Ca3Cd (space group Fm-3m) by LDA -> unit cell volume 469.0 Å³, number of formula units Z 4
Sn (space group Fm-3m) by PET-OMat-S (machine-learned potential) -> volume of the conventional unit cell 112.0 Å³, number of atoms in the cell 4
NaSnGaF6 (space group P312) by mBEEF -> volume of the unit cell 131.1 Å³, number of atoms in the cell 9, volume per atom 14.57 Å³
LiRhSiO4 (space group P4122) by r2SCAN -> cell volume V (Z = 4) 260.4 Å³
RbLiSb2O6 (space group R-3) by r²SCAN+rVV10 -> cell volume V (hexagonal axes) 823.8 Å³, number of formula units Z 6
MnFePtNi (space group Pmmm) by SevenNet-l3i5 (machine-learned potential) -> unit-cell volume (4 atoms) 50.71 Å³, volume per atom 12.68 Å³
Cd3Se2Te (space group Immm) by PET-MAD-S 1.6 (machine-learned potential) -> unit cell volume 296.7 Å³, number of formula units Z 2
TiSb (space group F-43m) by PBEsol -> volume of the conventional unit cell 235.4 Å³, number of atoms in the cell 8